DFT results

[the RPA on formation and cohesion (on r2SCAN's orbitals)] trigonal ZrSeS (P3m1) (remark: from hcp Zr): ΔEf^RPA = -1.62 eV per atom
[the RPA on formation and cohesion (on r2SCAN's orbitals)] tetragonal SiAs4Se8 (P-4): ΔEf^RPA = -0.20 eV per atom, cohesive energy in the random-phase approximation = 2.87 eV per atom
[the RPA on formation and cohesion (on r2SCAN's orbitals)] Sr2Sn (Pnma) (remark: from white Sn): ΔEf^RPA = -0.74 eV per atom